RbAuI3 (C2/m)
functional: revTPSS
E_f: -0.7 eV per atom

Sb2Si3O9 (P63/m)
functional: r2SCAN+rVV10
E_f: -2.5 eV per atom

Sc3CF3 (R-3)
functional: r2SCAN+rVV10
E_f: -2.7 eV per atom

Ag3BiSe4 (I-42m)
functional: r2SCAN+D3(BJ)
E_f: -0.1 eV per atom

PtAg3 (Pm-3m)
functional: rSCAN
E_f: 0.0 eV per atom

Sr2AuAs (R3m)
functional: PET-MAD-S 1.6 (machine-learned potential)
E_f: -1.0 eV per atom

Ba2ZnFeO6 (Fm-3m)
functional: r2SCAN+U
E_f: -2.0 eV per atom

Ba8RhPd2Pt (Cmmm)
functional: DFT (r2SCAN)
E_f: -0.5 eV per atom

BaSn5Te6 (C2/m)
functional: r2SCAN+rVV10
E_f: -0.5 eV per atom

Li2MnHfO4 (I-4m2)
functional: r2SCAN+U
E_f: -2.8 eV per atom

Tb4C2N (R-3m)
functional: DFT (r2SCAN)
E_f: -0.9 eV per atom

AgNi(SO4)F (P-1)
functional: r2SCAN+U
E_f: -1.5 eV per atom

ordered Mg0.5Zn0.5Se0.75Te0.25 (Cm)
functional: WC
remark: doubtful: it includes the strain energy of another functional's geometry
E_f: -0.7 eV per atom

BaCuFeF6 (R-3m)
functional: r2SCAN+U
E_f: -2.8 eV per atom

YRh (Cmcm)
functional: r2SCAN+rVV10
E_f: -0.8 eV per atom
experimental value: YRh (Pm-3m): formation enthalpy = -152 kJ/mol, or -0.789 eV/atom (298 K, high temperature calorimetry)

Tl2ReCl4F2 (C2/m)
functional: r2SCAN+rVV10
E_f: -1.5 eV per atom

FeNiGa2 (P4/mmm)
functional: RPA@PBEsol
remark: doubtful: it includes the strain energy of another functional's geometry
E_f: -0.2 eV per atom

LiZn2AlSe4 (I-4)
functional: hybrid DFT (HSE06)
E_f: -1.0 eV per atom

Y2PtPd (Fm-3m)
functional: MS2
E_f: -1.0 eV per atom

InGeSb (R3m)
functional: PET-OMat-S (machine-learned potential)
E_f: 0.1 eV per atom

BeSn(BO3)2 (R-3)
functional: hybrid DFT (HSE06)
E_f: -2.2 eV per atom

Mg6ReO8 (Fm-3m)
functional: DFT (r2SCAN)
E_f: -2.6 eV per atom

ZnCd5Se3Te2S (Pm)
functional: DFT (r2SCAN)
remark: doubtful: it includes the strain energy of another functional's geometry
E_f: -0.7 eV per atom

SrMgSi (Pnma)
functional: DFT (r2SCAN)
E_f: -0.5 eV per atom